Calculations on Ti₂TaGe₆ (C222, orthorhombic) with DFT-r2SCAN yield a unit cell volume of 284.8 Å³ and a number of atoms in the cell of 18.

Calculations on TlGaCl2F4 (C2/m) with DFT-PBEsol yield a unit cell volume (Z = 2) of 267.0 Å³.

With r2SCAN+rVV10, we obtain for MgRuCl₆ (P3̄1m, trigonal) a unit-cell volume (8 atoms) of 194.2 Å³.

Calculations on Ca₉Ru₂O₉ (I4/mmm, tetragonal) with DFT-r2SCAN yield a volume of the conventional unit cell (Z = 2) of 554.0 Å³.

Calculations on L12 Ni₃Pt with DFT-PBE yield a cell volume V of 48.84 Å³ and a number of formula units Z of 1.

With DFT-PBEsol, we obtain for AuCrO₂ (R3̄m, rhombohedral) (remark: not the ground state) a conventional cell volume (hexagonal axes) of 141.0 Å³ and a number of formula units Z of 3.

Calculations on TaVW (I4mm) with DFT-r2SCAN yield a volume of the unit cell of 94.08 Å³ and a number of atoms in the cell of 6.

With DFT-r2SCAN, we obtain for TiMo₇ (P2/m, monoclinic) a unit cell volume (8 atoms) of 125.4 Å³.

With DFT-PBEsol, we obtain for MgScRu (P6̄2m, hexagonal) a cell volume (9 atoms) of 156.6 Å³.

Calculations on BaSiF₆ (Fm3̄m, cubic) with optB88-vdW yield a unit cell volume (32 atoms) of 637.8 Å³.

Calculations on CuInCl₄ (R3̄m, rhombohedral) with MACE-MPA-0 (machine-learned potential) yield a cell volume V (hexagonal axes) of 452.3 Å³ and a number of formula units Z of 3.

Calculations on Sn₃Si₂GeN₈ (Cm, monoclinic) with PET-OMAD-S (machine-learned potential) yield a cell volume of 307.9 Å³ and a number of formula units Z of 2.